{"formula": "orthorhombic GaAlCo₂Sc", "sg": "Cmmm, No. 65", "case": "1 + 1 superlattice", "xc": "PBEsol+DMFT", "Sommerfeld coefficient γ [mJ/(mol K²)]": 8.835}
{"formula": "(110) tetragonal MnN surface", "sg": "I4/m, No. 87", "case": "5.3 Å film", "xc": "PBEsol+DMFT", "Sommerfeld coefficient γ [mJ/(mol K²)]": 9.024}
{"formula": "hexagonal AlCuNiZr", "sg": "P6̄m2, No. 187", "xc": "PBEsol+DMFT", "remark": "doubtful: differences from other cells or methods may come from unequal k-meshes, smearings or other settings", "Sommerfeld coefficient γ [mJ/(mol K²)]": 8.128}
{"formula": "tetragonal IrCoLaGe₂", "sg": "I4̄m2, No. 119", "xc": "PBEsol+DMFT", "Sommerfeld coefficient γ [mJ/(mol K²)]": 7.525}
{"formula": "Pt₂Ti", "case": "(010) thin film, about 8 Å thick, with Pd for the outermost Pt", "xc": "PBEsol+DMFT", "Sommerfeld coefficient γ [mJ/(mol K²)]": 9.816}
{"formula": "tetragonal RuSrP", "sg": "P4/nmm, No. 129", "xc": "PBEsol+DMFT", "Sommerfeld coefficient γ [mJ/(mol K²)]": 4.908}
{"formula": "trigonal TaV₅SiC₃", "sg": "P3m1, No. 156", "xc": "PBEsol+DMFT", "Sommerfeld coefficient γ [mJ/(mol K²)]": 31.41}
{"formula": "tetragonal Ga₂ZnCo₉", "sg": "P4/mmm, No. 123", "case": "at 12 GPa", "xc": "PBEsol+DMFT", "Sommerfeld coefficient γ [mJ/(mol K²)]": 119.92}